DFT results

BaMn2PbGe [Cmcm]
functional: r2SCAN
remark: not the ground state
cell volume V: 517.2 Å³
number of atoms in the cell: 20

Ti5B4S3 [P-6m2]
functional: PBE
unit cell volume: 138.1 Å³
number of formula units Z: 1

Nb3TaAsP3 [Cm]
functional: PBEsol
volume of the unit cell: 254.8 Å³
number of atoms in the cell: 16

Ba2SeSO6 [Pm]
functional: PBEsol
cell volume (10 atoms): 164.6 Å³

Mg3SSeTe [P3m1]
functional: PBEsol
cell volume: 325.1 Å³
number of formula units Z: 2

Zn6Te5O [P31m]
functional: PBEsol
unit cell volume: 293.6 Å³
number of atoms in the cell: 12

Mo2RuNi [P4/mmm]
functional: MACE-MPA-0 (machine-learned potential)
cell volume (Z = 1): 55.95 Å³

Co4Hf6SiGe5 [Cm]
functional: PBEsol
unit-cell volume (32 atoms): 493.9 Å³
volume per atom: 15.43 Å³